Compound	Symmetry	Case	Theory	Result
monoclinic thallium magnesium neptunium selenide (Tl3Mg2NpSe6)	C2/m, no. 12	-	r²SCAN+rVV10	volume 26 Å³ per atom
Ag2InBi3	Amm2	+1.5% biaxial strain in the (001) plane	WC	density of states within about 0.2 eV of the Fermi level 0.433 states/eV per atom
L12 Co3Ta	Pm-3m, no. 221	sheared by +1.5% between the [001] and [110] axes	PBEsol+DMFT	largest lasting moment of a d shell in the paramagnet 0.217 μB; largest instantaneous moment of a d shell 1.438 μB; mass enhancement of the quasiparticles 1.482
rhombohedral manganese platinum oxide (Mn3PtO8)	R-3m, no. 166	-	r²SCAN+SOC	spin magnetisation 0.81 T
cubic ordered Ta0.75Nb0.25CoGe	P-43m, no. 215	+0.5% strain applied along the [110] axis	HSE12	lowest optical phonon at the zone centre (negative if imaginary) 119.9 cm⁻¹
CaCoSi3	I4mm	-	r²SCAN	resistivity times mean free path along worst axis 18.4 ×10⁻¹⁶ Ω m²
monoclinic rubidium copper chromium fluoride (RbCuCrF6)	C2, no. 5	-	r²SCAN+U	density 3.88 g/cm³
orthorhombic intermetallic LaSn	Cmmm, no. 65	-	r²SCAN	electrons per atom (filled shells, La 5d) 2.2; band centre from the Fermi level (filled shells, La 5d) -2.04 eV; electrons per atom (filled shells, La 4f) 0.2; band centre from the Fermi level (filled shells, La 4f) -1.28 eV; electrons per atom (filled shells, Sn 5s) 1.4; band centre from the Fermi level (filled shells, Sn 5s) -7.34 eV